DFT results

Sc3PtAl3Sn2 [P-62m, No. 189] by DFT (r2SCAN) => Vzz(Sc) -0.65 ×10²¹ V/m², asymmetry parameter η of the Sc EFG tensor 0.49, absolute value of the nuclear quadrupole coupling constant of scandium 3.44 MHz, highest nuclear quadrupole resonance frequency of scandium 0.720 MHz, Vzz(Al) -1.82 ×10²¹ V/m², asymmetry parameter η of the Al EFG tensor 0.11
In6AsO12 [R-3, No. 148] by DFT (r2SCAN) => Vzz(In) -16.2 ×10²¹ V/m², asymmetry parameter η of the In EFG tensor 0.29, absolute value of the nuclear quadrupole coupling constant of indium 302 MHz, highest nuclear quadrupole resonance frequency of indium 49.9 MHz, Vzz(As) 0.74 ×10²¹ V/m², asymmetry parameter η of the As EFG tensor 0.00
NaBi2PaS6 [R3, No. 146] by r²SCAN+rVV10 => Vzz(Na) 0.29 ×10²¹ V/m², asymmetry parameter η of the Na EFG tensor 0.00, absolute value of the nuclear quadrupole coupling constant of sodium 0.739 MHz, highest nuclear quadrupole resonance frequency of sodium 0.370 MHz, Vzz(Pa) 4.96 ×10²¹ V/m², asymmetry parameter η of the Pa EFG tensor 0.00
Ta4WIr5 [P4/mmm, No. 123] by DFT (r2SCAN) => Vzz(W) 8.68 ×10²¹ V/m², asymmetry parameter η of the W EFG tensor 0.00
Sc2MnIr5B2 [P4/mbm, No. 127] by DFT (r2SCAN) => Vzz(Sc) -0.91 ×10²¹ V/m², asymmetry parameter η of the Sc EFG tensor 0.23, absolute value of the nuclear quadrupole coupling constant of scandium 4.82 MHz, highest nuclear quadrupole resonance frequency of scandium 1.03 MHz, Vzz(Mn) 0.53 ×10²¹ V/m², asymmetry parameter η of the Mn EFG tensor 0.00
Rb3Sm3US8 [R-3m, No. 166] by r²SCAN+rVV10 => Vzz(Rb) -5.58 ×10²¹ V/m², asymmetry parameter η of the Rb EFG tensor 0.35, absolute value of the nuclear quadrupole coupling constant of rubidium 18.0 MHz, highest nuclear quadrupole resonance frequency of rubidium 9.19 MHz
Sr2Cu(SeO3)3 [P-1] by DFT (r2SCAN) => Vzz(Cu) -16.1 ×10²¹ V/m², asymmetry parameter η of the Cu EFG tensor 0.05, absolute value of the nuclear quadrupole coupling constant of copper 85.6 MHz, highest nuclear quadrupole resonance frequency of copper 42.8 MHz
LaYAg2 [P4/mmm] by DFT (r2SCAN) => Vzz(La) 5.87 ×10²¹ V/m², asymmetry parameter η of the La EFG tensor 0.00, absolute value of the nuclear quadrupole coupling constant of lanthanum 29.2 MHz, highest nuclear quadrupole resonance frequency of lanthanum 6.26 MHz, Vzz(Y) -2.15 ×10²¹ V/m², asymmetry parameter η of the Y EFG tensor 0.00
SrCoZn3 [Pm-3m, No. 221] by DFT (r2SCAN) => Vzz(Sr) 0.00 ×10²¹ V/m², Vzz(Co) 0.00 ×10²¹ V/m², Vzz(Zn) -9.43 ×10²¹ V/m², asymmetry parameter η of the Zn EFG tensor 0.00, absolute value of the nuclear quadrupole coupling constant of zinc 27.8 MHz, highest nuclear quadrupole resonance frequency of zinc 8.35 MHz
Sr3Hf2ZrAs6 [C2/m, No. 12] by DFT (r2SCAN) => Vzz(Hf) -4.11 ×10²¹ V/m², asymmetry parameter η of the Hf EFG tensor 0.00, absolute value of the nuclear quadrupole coupling constant of hafnium 335 MHz, highest nuclear quadrupole resonance frequency of hafnium 71.7 MHz, Vzz(Zr) -1.62 ×10²¹ V/m², asymmetry parameter η of the Zr EFG tensor 0.04
Na3GaF6 [P21/c, No. 14] by DFT (r2SCAN) => Vzz(Ga) 0.64 ×10²¹ V/m², asymmetry parameter η of the Ga EFG tensor 0.98, absolute value of the nuclear quadrupole coupling constant of gallium 2.65 MHz, highest nuclear quadrupole resonance frequency of gallium 1.53 MHz
Y2Co15Ni2 [R-3m, No. 166] by DFT (r2SCAN) => Vzz(Y) 3.09 ×10²¹ V/m², asymmetry parameter η of the Y EFG tensor 0.00, Vzz(Ni) -0.34 ×10²¹ V/m², asymmetry parameter η of the Ni EFG tensor 0.00, absolute value of the nuclear quadrupole coupling constant of nickel 1.35 MHz, highest nuclear quadrupole resonance frequency of nickel 0.675 MHz
InSbTe3 [P21/m, No. 11] by r²SCAN+rVV10 => Vzz(In) 1.92 ×10²¹ V/m², asymmetry parameter η of the In EFG tensor 0.85, absolute value of the nuclear quadrupole coupling constant of indium 35.8 MHz, highest nuclear quadrupole resonance frequency of indium 5.59 MHz, Vzz(Sb) -2.65 ×10²¹ V/m², asymmetry parameter η of the Sb EFG tensor 0.59
Pb2HgNpO8 [Cmmm, No. 65] by DFT (r2SCAN) => Vzz(Pb) -22.1 ×10²¹ V/m², asymmetry parameter η of the Pb EFG tensor 0.33
Ca3Cr2O8 [C2] by r²SCAN+U => Vzz(Cr) -7.44 ×10²¹ V/m², asymmetry parameter η of the Cr EFG tensor 0.42, absolute value of the nuclear quadrupole coupling constant of chromium 27.0 MHz, highest nuclear quadrupole resonance frequency of chromium 13.9 MHz
SrCu2Sb2 [C2/m, No. 12] by DFT (r2SCAN) => Vzz(Sr) -0.75 ×10²¹ V/m², asymmetry parameter η of the Sr EFG tensor 0.10, absolute value of the nuclear quadrupole coupling constant of strontium 5.52 MHz, highest nuclear quadrupole resonance frequency of strontium 0.919 MHz, Vzz(Cu) -2.08 ×10²¹ V/m², asymmetry parameter η of the Cu EFG tensor 0.69
Ni5Ga2Sn [I4/mmm, No. 139] by DFT (r2SCAN) => Vzz(Ga) -3.70 ×10²¹ V/m², asymmetry parameter η of the Ga EFG tensor 0.00, absolute value of the nuclear quadrupole coupling constant of gallium 15.3 MHz, highest nuclear quadrupole resonance frequency of gallium 7.65 MHz, Vzz(Sn) 2.11 ×10²¹ V/m², asymmetry parameter η of the Sn EFG tensor 0.00
Ag5Au6Zn [Cmmm, No. 65] by DFT (r2SCAN) => Vzz(Zn) -1.13 ×10²¹ V/m², asymmetry parameter η of the Zn EFG tensor 0.33, absolute value of the nuclear quadrupole coupling constant of zinc 3.35 MHz, highest nuclear quadrupole resonance frequency of zinc 0.984 MHz
Li2CrF6 [P21/c, No. 14] by r²SCAN+U => Vzz(Li) 0.06 ×10²¹ V/m², asymmetry parameter η of the Li EFG tensor 0.74, absolute value of the nuclear quadrupole coupling constant of lithium 0.058 MHz, highest nuclear quadrupole resonance frequency of lithium 0.031 MHz, Vzz(Cr) -11.4 ×10²¹ V/m², asymmetry parameter η of the Cr EFG tensor 0.01
Nb2Ru5AlSi2 [P4/mbm, No. 127] by DFT (r2SCAN) => Vzz(Nb) 7.90 ×10²¹ V/m², asymmetry parameter η of the Nb EFG tensor 0.39, absolute value of the nuclear quadrupole coupling constant of niobium 61.2 MHz, highest nuclear quadrupole resonance frequency of niobium 10.1 MHz, Vzz(Al) 0.60 ×10²¹ V/m², asymmetry parameter η of the Al EFG tensor 0.00
Ca2Zn3Al5 [Ibam, No. 72] by DFT (r2SCAN) => Vzz(Ca) 1.13 ×10²¹ V/m², asymmetry parameter η of the Ca EFG tensor 0.02, absolute value of the nuclear quadrupole coupling constant of calcium 1.11 MHz, highest nuclear quadrupole resonance frequency of calcium 0.238 MHz
PaUS4 [I41/amd, No. 141] by DFT (r2SCAN) => Vzz(S) -1.13 ×10²¹ V/m², asymmetry parameter η of the S EFG tensor 1, absolute value of the nuclear quadrupole coupling constant of sulfur 1.90 MHz, highest nuclear quadrupole resonance frequency of sulfur 1.10 MHz
Al2RhBr8 [C2/m, No. 12] by r²SCAN+rVV10 => Vzz(Al) 1.71 ×10²¹ V/m², asymmetry parameter η of the Al EFG tensor 0.71, absolute value of the nuclear quadrupole coupling constant of aluminum 6.05 MHz, highest nuclear quadrupole resonance frequency of aluminum 1.68 MHz, Vzz(Rh) -8.99 ×10²¹ V/m², asymmetry parameter η of the Rh EFG tensor 0.12
Ca4RhAg [C2/c, No. 15] by DFT (r2SCAN) => Vzz(Rh) -10.3 ×10²¹ V/m², asymmetry parameter η of the Rh EFG tensor 0.22, Vzz(Ag) 3.55 ×10²¹ V/m², asymmetry parameter η of the Ag EFG tensor 0.56